According to r2SCAN+rVV10, monoclinic BiIBr4 [C2/c, No. 15] has a principal EFG component V_zz at the Bi site of 7.61 ×10²¹ V/m², an asymmetry parameter η of the Bi EFG tensor of 0.05, a magnitude of C_Q(Bi) of 77.6 MHz, a highest pure quadrupole resonance frequency of bismuth of 12.9 MHz, a principal EFG component V_zz at the I site of 171 ×10²¹ V/m² and an asymmetry parameter η of the I EFG tensor of 0.01.

At the DFT (r2SCAN) level, tetragonal MgHf3 [I4/mmm, No. 139] shows a principal EFG component V_zz at the Mg site of 1.01 ×10²¹ V/m², an asymmetry parameter η of the Mg EFG tensor of 0.00, a magnitude of C_Q(Mg) of 4.87 MHz and a highest pure quadrupole resonance frequency of magnesium of 1.46 MHz.

At the r2SCAN+rVV10 level, monoclinic Bi2WO4(TeO3)2 [C2/c, No. 15] shows a principal EFG component V_zz at the Bi site of -19.3 ×10²¹ V/m², an asymmetry parameter η of the Bi EFG tensor of 0.44, a magnitude of C_Q(Bi) of 196 MHz, a highest pure quadrupole resonance frequency of bismuth of 32.2 MHz, a principal EFG component V_zz at the W site of -21.3 ×10²¹ V/m² and an asymmetry parameter η of the W EFG tensor of 0.74.

At the DFT (r2SCAN) level, layered lithium niobite shows a principal EFG component V_zz at the Li site of 0.032 ×10²¹ V/m², an asymmetry parameter η of the Li EFG tensor of 0.00, a magnitude of C_Q(Li) of 0.031 MHz, a highest pure quadrupole resonance frequency of lithium of 0.016 MHz, a principal EFG component V_zz at the Nb site of 3.26 ×10²¹ V/m² and an asymmetry parameter η of the Nb EFG tensor of 0.00.

At the r2SCAN+U level, monoclinic CuMgMn3O8 [C2/m, No. 12] shows a principal EFG component V_zz at the Cu site of -18.8 ×10²¹ V/m², an asymmetry parameter η of the Cu EFG tensor of 0.12, a magnitude of C_Q(Cu) of 100 MHz, a highest pure quadrupole resonance frequency of copper of 50.1 MHz, a principal EFG component V_zz at the Mg site of -1.77 ×10²¹ V/m² and an asymmetry parameter η of the Mg EFG tensor of 0.30.

At the DFT (r2SCAN) level, tetragonal Ta2Ni2Rh [P4/mbm, No. 127] shows a principal EFG component V_zz at the Ta site of -7.88 ×10²¹ V/m², an asymmetry parameter η of the Ta EFG tensor of 0.50, a magnitude of C_Q(Ta) of 604 MHz, a highest pure quadrupole resonance frequency of tantalum of 126 MHz, a principal EFG component V_zz at the Ni site of 7.12 ×10²¹ V/m² and an asymmetry parameter η of the Ni EFG tensor of 0.24.

According to DFT (r2SCAN), cubic RhZn6 [Fm-3m, No. 225] has a principal EFG component V_zz at the Rh site of 0.00 ×10²¹ V/m², a principal EFG component V_zz at the Zn site of -6.86 ×10²¹ V/m², an asymmetry parameter η of the Zn EFG tensor of 0.81, a magnitude of C_Q(Zn) of 20.2 MHz and a highest pure quadrupole resonance frequency of zinc of 5.52 MHz.

At the DFT (r2SCAN) level, monoclinic Sc2Nb2C3 [C2/m, No. 12] shows a principal EFG component V_zz at the Sc site of 2.14 ×10²¹ V/m², an asymmetry parameter η of the Sc EFG tensor of 0.15, a magnitude of C_Q(Sc) of 11.4 MHz, a highest pure quadrupole resonance frequency of scandium of 2.43 MHz, a principal EFG component V_zz at the Nb site of -13.6 ×10²¹ V/m² and an asymmetry parameter η of the Nb EFG tensor of 0.53.

At the DFT (r2SCAN) level, EuYbH2Br2 [P4mm] shows a principal EFG component V_zz at the Eu site of 5.55 ×10²¹ V/m², an asymmetry parameter η of the Eu EFG tensor of 0.00, a magnitude of C_Q(Eu) of 121 MHz, a highest pure quadrupole resonance frequency of europium of 36.3 MHz, a principal EFG component V_zz at the H site of 0.023 ×10²¹ V/m² and an asymmetry parameter η of the H EFG tensor of 0.82.

At the DFT (r2SCAN) level, triclinic copper(II) hexafluorozirconate (CuZrF6) [P-1, No. 2] shows a principal EFG component V_zz at the Cu site of -26.9 ×10²¹ V/m², an asymmetry parameter η of the Cu EFG tensor of 0.06, a magnitude of C_Q(Cu) of 143 MHz, a highest pure quadrupole resonance frequency of copper of 71.7 MHz, a principal EFG component V_zz at the Zr site of -8.23 ×10²¹ V/m² and an asymmetry parameter η of the Zr EFG tensor of 0.09.

According to r2SCAN+U, monoclinic Tl2ZnV3F12 [C2/m, No. 12] has a principal EFG component V_zz at the Tl site of 3.89 ×10²¹ V/m², an asymmetry parameter η of the Tl EFG tensor of 0.55, a principal EFG component V_zz at the Zn site of 2.71 ×10²¹ V/m², an asymmetry parameter η of the Zn EFG tensor of 0.34, a magnitude of C_Q(Zn) of 7.99 MHz and a highest pure quadrupole resonance frequency of zinc of 2.34 MHz.

According to DFT (r2SCAN), Sr2As2O7 [C2/m] has a principal EFG component V_zz at the Sr site of 5.26 ×10²¹ V/m², an asymmetry parameter η of the Sr EFG tensor of 0.34, a magnitude of C_Q(Sr) of 38.8 MHz, a highest pure quadrupole resonance frequency of strontium of 6.40 MHz, a principal EFG component V_zz at the As site of 16.2 ×10²¹ V/m² and an asymmetry parameter η of the As EFG tensor of 0.06.

At the DFT (r2SCAN) level, CuAu5Al4 [Immm] shows a principal EFG component V_zz at the Cu site of -1.48 ×10²¹ V/m², a magnitude of C_Q(Cu) of 7.89 MHz and a highest pure quadrupole resonance frequency of copper of 4.06 MHz.

At the DFT (r2SCAN) level, tetragonal ZrCuIn2 [P4/mmm, No. 123] shows a principal EFG component V_zz at the Zr site of 1.07 ×10²¹ V/m², an asymmetry parameter η of the Zr EFG tensor of 0.00, a magnitude of C_Q(Zr) of 4.56 MHz, a highest pure quadrupole resonance frequency of zirconium of 1.37 MHz, a principal EFG component V_zz at the Cu site of 2.41 ×10²¹ V/m² and an asymmetry parameter η of the Cu EFG tensor of 0.00.

At the DFT (r2SCAN) level, orthorhombic LaMgGa3 [Cmcm, No. 63] shows a principal EFG component V_zz at the La site of -3.30 ×10²¹ V/m², an asymmetry parameter η of the La EFG tensor of 0.16, a magnitude of C_Q(La) of 16.4 MHz, a highest pure quadrupole resonance frequency of lanthanum of 3.52 MHz, a principal EFG component V_zz at the Mg site of -1.57 ×10²¹ V/m² and an asymmetry parameter η of the Mg EFG tensor of 0.30.

According to DFT (r2SCAN), orthorhombic Ni3Cu [Pmm2, No. 25] has a principal EFG component V_zz at the Cu site of 0.77 ×10²¹ V/m², an asymmetry parameter η of the Cu EFG tensor of 0.51, a magnitude of C_Q(Cu) of 4.10 MHz and a highest pure quadrupole resonance frequency of copper of 2.13 MHz.

According to r2SCAN+rVV10, orthorhombic C4H6N2OS [P2_12_12_1, No. 19] has a principal EFG component V_zz at the O site of 16.5 ×10²¹ V/m², an asymmetry parameter η of the O EFG tensor of 0.27, a magnitude of C_Q(O) of 10.2 MHz, a highest pure quadrupole resonance frequency of oxygen of 3.01 MHz, a principal EFG component V_zz at the S site of -19.8 ×10²¹ V/m² and an asymmetry parameter η of the S EFG tensor of 0.25.

At the DFT (r2SCAN) level, trigonal Ca2MgAg3 [P-3m1, No. 164] shows a principal EFG component V_zz at the Mg site of -0.19 ×10²¹ V/m², an asymmetry parameter η of the Mg EFG tensor of 0.00, a magnitude of C_Q(Mg) of 0.899 MHz and a highest pure quadrupole resonance frequency of magnesium of 0.270 MHz.

At the DFT (r2SCAN) level, monoclinic MgTi4S8 [C2/m, No. 12] shows a principal EFG component V_zz at the Mg site of -0.69 ×10²¹ V/m², an asymmetry parameter η of the Mg EFG tensor of 0.12, a magnitude of C_Q(Mg) of 3.33 MHz and a highest pure quadrupole resonance frequency of magnesium of 0.997 MHz.

At the DFT (r2SCAN) level, orthorhombic TiMo5 [Cmmm, No. 65] shows a principal EFG component V_zz at the Ti site of 0.36 ×10²¹ V/m², an asymmetry parameter η of the Ti EFG tensor of 0.19, a magnitude of C_Q(Ti) of 2.13 MHz and a highest pure quadrupole resonance frequency of titanium of 0.455 MHz.

At the r2SCAN+rVV10 level, PtSbTe4 [P2/m] shows a principal EFG component V_zz at the Sb site of 7.58 ×10²¹ V/m², an asymmetry parameter η of the Sb EFG tensor of 0.77, a magnitude of C_Q(Sb) of 99.6 MHz and a highest pure quadrupole resonance frequency of antimony of 27.4 MHz.

According to r2SCAN+U+rVV10, hexagonal Cs3Fe2Cl9 [P6_3/mmc, No. 194] has a principal EFG component V_zz at the Fe site of 1.88 ×10²¹ V/m² and an asymmetry parameter η of the Fe EFG tensor of 0.01.

At the DFT (r2SCAN) level, monoclinic CoNiSb6 [C2/m, No. 12] shows a principal EFG component V_zz at the Co site of -2.03 ×10²¹ V/m², an asymmetry parameter η of the Co EFG tensor of 0.45, a magnitude of C_Q(Co) of 20.6 MHz, a highest pure quadrupole resonance frequency of cobalt of 4.33 MHz, a principal EFG component V_zz at the Ni site of -1.75 ×10²¹ V/m² and an asymmetry parameter η of the Ni EFG tensor of 0.31.

According to r2SCAN+U, MnNpCl5 [C2/c] has a principal EFG component V_zz at the Mn site of -1.05 ×10²¹ V/m², an asymmetry parameter η of the Mn EFG tensor of 0.27, a magnitude of C_Q(Mn) of 8.34 MHz and a highest pure quadrupole resonance frequency of manganese of 2.47 MHz.